Simulation summary

crystal; space group; method; result
cubic In4Rh4Ba3; I-43m, No. 217; r²SCAN; "plasma frequency 2.49 eV; rms Fermi velocity 2.75 ×10⁵ m/s; resistivity times mean free path 25.1 ×10⁻¹⁶ Ω m²"
tetragonal Cu3BaSi; P4/nmm, No. 129; r²SCAN; "plasma frequency 4.42 eV; rms Fermi velocity 5.77 ×10⁵ m/s; resistivity times mean free path 15.9 ×10⁻¹⁶ Ω m²; lowest plasma frequency 3.44 eV; highest plasma frequency 5.92 eV; resistivity times mean free path along best axis 9.52 ×10⁻¹⁶ Ω m²"
tetragonal Ga2Au2Y; I4/mmm, No. 139; r²SCAN; "plasma frequency 6.00 eV; rms Fermi velocity 7.98 ×10⁵ m/s; resistivity times mean free path 11.6 ×10⁻¹⁶ Ω m²; lowest plasma frequency 4.86 eV; highest plasma frequency 6.50 eV; resistivity times mean free path along best axis 10.0 ×10⁻¹⁶ Ω m²"
orthorhombic IrRu3V4; Pmmm, No. 47; r²SCAN; "plasma frequency 5.44 eV; rms Fermi velocity 3.77 ×10⁵ m/s; resistivity times mean free path 7.31 ×10⁻¹⁶ Ω m²; lowest plasma frequency 5.06 eV; highest plasma frequency 5.72 eV; resistivity times mean free path along best axis 6.65 ×10⁻¹⁶ Ω m²"
orthorhombic CoZr2Ge; Pmn2_1, No. 31; r²SCAN; "plasma frequency 2.24 eV; rms Fermi velocity 1.97 ×10⁵ m/s; resistivity times mean free path 21.2 ×10⁻¹⁶ Ω m²; lowest plasma frequency 1.69 eV; highest plasma frequency 2.60 eV; resistivity times mean free path along best axis 15.2 ×10⁻¹⁶ Ω m²"
YAu2; I4/mmm; r²SCAN; "plasma frequency 4.93 eV; rms Fermi velocity 7.50 ×10⁵ m/s; resistivity times mean free path 15.9 ×10⁻¹⁶ Ω m²; lowest plasma frequency 4.82 eV; highest plasma frequency 5.14 eV; resistivity times mean free path along best axis 13.9 ×10⁻¹⁶ Ω m²"
tetragonal Pt6CrMg; P4/mmm, No. 123; r²SCAN; "plasma frequency 3.91 eV; rms Fermi velocity 2.61 ×10⁵ m/s; resistivity times mean free path 10.4 ×10⁻¹⁶ Ω m²; lowest plasma frequency 3.38 eV; highest plasma frequency 4.15 eV; resistivity times mean free path along best axis 9.18 ×10⁻¹⁶ Ω m²"
monoclinic Sn3Ce4Si; Pm, No. 6; r²SCAN; "plasma frequency 0.75 eV; rms Fermi velocity 1.60 ×10⁵ m/s; resistivity times mean free path 154 ×10⁻¹⁶ Ω m²; lowest plasma frequency 0.61 eV; highest plasma frequency 0.87 eV; resistivity times mean free path along best axis 119 ×10⁻¹⁶ Ω m²"
tetragonal Ga2TiHf; I4_1md, No. 109; r²SCAN; "plasma frequency 1.56 eV; rms Fermi velocity 2.24 ×10⁵ m/s; resistivity times mean free path 49.2 ×10⁻¹⁶ Ω m²; lowest plasma frequency 1.54 eV; highest plasma frequency 1.60 eV; resistivity times mean free path along best axis 46.6 ×10⁻¹⁶ Ω m²"
Rh2CrGa; I4/mmm; r²SCAN; "plasma frequency 2.28 eV; rms Fermi velocity 2.57 ×10⁵ m/s; resistivity times mean free path 27.3 ×10⁻¹⁶ Ω m²; lowest plasma frequency 1.64 eV; highest plasma frequency 3.21 eV; resistivity times mean free path along best axis 16.2 ×10⁻¹⁶ Ω m²"
Nb2PdTe5; C2/m; r2SCAN+rVV10; "plasma frequency 1.08 eV; rms Fermi velocity 1.86 ×10⁵ m/s; resistivity times mean free path 88.0 ×10⁻¹⁶ Ω m²; lowest plasma frequency 0.89 eV; highest plasma frequency 1.21 eV; resistivity times mean free path along best axis 70.2 ×10⁻¹⁶ Ω m²"
CsPdNpSe3; Cmcm; r2SCAN+rVV10; "plasma frequency 1.58 eV; rms Fermi velocity 2.61 ×10⁵ m/s; resistivity times mean free path 55.4 ×10⁻¹⁶ Ω m²; lowest plasma frequency 0.28 eV; highest plasma frequency 2.05 eV; resistivity times mean free path along best axis 33.9 ×10⁻¹⁶ Ω m²"
Ti2NbV2B6; Cmmm; r²SCAN; "plasma frequency 3.30 eV; rms Fermi velocity 4.10 ×10⁵ m/s; resistivity times mean free path 19.6 ×10⁻¹⁶ Ω m²; lowest plasma frequency 2.82 eV; highest plasma frequency 3.88 eV; resistivity times mean free path along best axis 14.9 ×10⁻¹⁶ Ω m²"
orthorhombic InCa4Si3; Pmm2, No. 25; r²SCAN; "plasma frequency 2.45 eV; rms Fermi velocity 5.75 ×10⁵ m/s; resistivity times mean free path 48.5 ×10⁻¹⁶ Ω m²; lowest plasma frequency 0.58 eV; highest plasma frequency 3.42 eV; resistivity times mean free path along best axis 23.9 ×10⁻¹⁶ Ω m²"
tetragonal Pt3PdMg2Si4; P-4m2, No. 115; r²SCAN; "plasma frequency 5.08 eV; rms Fermi velocity 6.10 ×10⁵ m/s; resistivity times mean free path 12.2 ×10⁻¹⁶ Ω m²; lowest plasma frequency 4.93 eV; highest plasma frequency 5.16 eV; resistivity times mean free path along best axis 11.4 ×10⁻¹⁶ Ω m²"
tetragonal CuPt3Ba2Si4; P-4m2, No. 115; r²SCAN; "plasma frequency 4.32 eV; rms Fermi velocity 5.14 ×10⁵ m/s; resistivity times mean free path 14.6 ×10⁻¹⁶ Ω m²; lowest plasma frequency 3.12 eV; highest plasma frequency 4.81 eV; resistivity times mean free path along best axis 11.4 ×10⁻¹⁶ Ω m²"
tetragonal CuPtRh2; I-4m2, No. 119; r²SCAN; "plasma frequency 4.90 eV; rms Fermi velocity 4.23 ×10⁵ m/s; resistivity times mean free path 10.3 ×10⁻¹⁶ Ω m²; lowest plasma frequency 3.30 eV; highest plasma frequency 5.53 eV; resistivity times mean free path along best axis 8.82 ×10⁻¹⁶ Ω m²"
La2CoRu2; Immm; r²SCAN; "plasma frequency 3.77 eV; rms Fermi velocity 3.92 ×10⁵ m/s; resistivity times mean free path 14.9 ×10⁻¹⁶ Ω m²; lowest plasma frequency 3.37 eV; highest plasma frequency 4.22 eV; resistivity times mean free path along best axis 11.8 ×10⁻¹⁶ Ω m²"
tetragonal AuAg4Li4; I4/mmm, No. 139; r²SCAN; "plasma frequency 5.06 eV; rms Fermi velocity 8.36 ×10⁵ m/s; resistivity times mean free path 17.1 ×10⁻¹⁶ Ω m²; lowest plasma frequency 4.76 eV; highest plasma frequency 5.61 eV; resistivity times mean free path along best axis 14.4 ×10⁻¹⁶ Ω m²"
tetragonal AlCuZr4; P4/mcc, No. 124; r²SCAN; "plasma frequency 2.84 eV; rms Fermi velocity 2.24 ×10⁵ m/s; resistivity times mean free path 15.3 ×10⁻¹⁶ Ω m²; lowest plasma frequency 2.41 eV; highest plasma frequency 3.55 eV; resistivity times mean free path along best axis 10.5 ×10⁻¹⁶ Ω m²"
orthorhombic Mo8VNb3; Immm, No. 71; r²SCAN; "plasma frequency 6.46 eV; rms Fermi velocity 7.36 ×10⁵ m/s; resistivity times mean free path 9.43 ×10⁻¹⁶ Ω m²; lowest plasma frequency 6.23 eV; highest plasma frequency 6.65 eV; resistivity times mean free path along best axis 9.19 ×10⁻¹⁶ Ω m²"
orthorhombic Ga2Zn3Sr3; Cmcm, No. 63; r²SCAN; "plasma frequency 2.96 eV; rms Fermi velocity 4.11 ×10⁵ m/s; resistivity times mean free path 24.8 ×10⁻¹⁶ Ω m²; lowest plasma frequency 2.03 eV; highest plasma frequency 3.60 eV; resistivity times mean free path along best axis 16.4 ×10⁻¹⁶ Ω m²"
La2PdIn3; Pmm2; r²SCAN; "plasma frequency 3.43 eV; rms Fermi velocity 4.68 ×10⁵ m/s; resistivity times mean free path 20.8 ×10⁻¹⁶ Ω m²; lowest plasma frequency 1.89 eV; highest plasma frequency 4.96 eV; resistivity times mean free path along best axis 10.1 ×10⁻¹⁶ Ω m²"
RbLiAmO3; Cmcm; r²SCAN; "plasma frequency 2.00 eV; rms Fermi velocity 3.04 ×10⁵ m/s; resistivity times mean free path 41.4 ×10⁻¹⁶ Ω m²; lowest plasma frequency 0.13 eV; highest plasma frequency 2.98 eV; resistivity times mean free path along best axis 19.0 ×10⁻¹⁶ Ω m²"
orthorhombic Ga6CuNi; Cmmm, No. 65; r²SCAN; "plasma frequency 6.88 eV; rms Fermi velocity 10.2 ×10⁵ m/s; resistivity times mean free path 11.0 ×10⁻¹⁶ Ω m²; lowest plasma frequency 5.37 eV; highest plasma frequency 8.05 eV; resistivity times mean free path along best axis 8.50 ×10⁻¹⁶ Ω m²"
Sc6Ir2In; Immm; r²SCAN; "plasma frequency 1.58 eV; rms Fermi velocity 1.42 ×10⁵ m/s; resistivity times mean free path 32.7 ×10⁻¹⁶ Ω m²; lowest plasma frequency 1.16 eV; highest plasma frequency 1.81 eV; resistivity times mean free path along best axis 26.0 ×10⁻¹⁶ Ω m²"
orthorhombic Zn3Au2Ba3; Cmcm, No. 63; r²SCAN; "plasma frequency 2.66 eV; rms Fermi velocity 3.23 ×10⁵ m/s; resistivity times mean free path 25.7 ×10⁻¹⁶ Ω m²; lowest plasma frequency 1.93 eV; highest plasma frequency 3.04 eV; resistivity times mean free path along best axis 19.6 ×10⁻¹⁶ Ω m²"
tetragonal Ni2HfMg; P4/mmm, No. 123; r²SCAN; "plasma frequency 5.76 eV; rms Fermi velocity 5.67 ×10⁵ m/s; resistivity times mean free path 8.59 ×10⁻¹⁶ Ω m²; lowest plasma frequency 5.68 eV; highest plasma frequency 5.94 eV; resistivity times mean free path along best axis 7.60 ×10⁻¹⁶ Ω m²"
U2W2C3; C2/m; r²SCAN; "plasma frequency 1.96 eV; rms Fermi velocity 1.60 ×10⁵ m/s; resistivity times mean free path 22.4 ×10⁻¹⁶ Ω m²; lowest plasma frequency 1.60 eV; highest plasma frequency 2.14 eV; resistivity times mean free path along best axis 19.2 ×10⁻¹⁶ Ω m²"
cubic Fe4NbMg; F-43m, No. 216; r²SCAN; "plasma frequency 3.05 eV; rms Fermi velocity 3.92 ×10⁵ m/s; resistivity times mean free path 22.3 ×10⁻¹⁶ Ω m²; spin polarisation of current 40 %"
orthorhombic HgCs2Br; Cmcm, No. 63; r2SCAN+rVV10; "plasma frequency 2.23 eV; rms Fermi velocity 4.37 ×10⁵ m/s; resistivity times mean free path 49.2 ×10⁻¹⁶ Ω m²; lowest plasma frequency 0.42 eV; highest plasma frequency 3.19 eV; resistivity times mean free path along best axis 26.7 ×10⁻¹⁶ Ω m²"
hexagonal AlGaIr2Ti2; P-6m2, No. 187; r²SCAN; "plasma frequency 4.28 eV; rms Fermi velocity 5.25 ×10⁵ m/s; resistivity times mean free path 15.2 ×10⁻¹⁶ Ω m²; lowest plasma frequency 4.17 eV; highest plasma frequency 4.34 eV; resistivity times mean free path along best axis 14.6 ×10⁻¹⁶ Ω m²"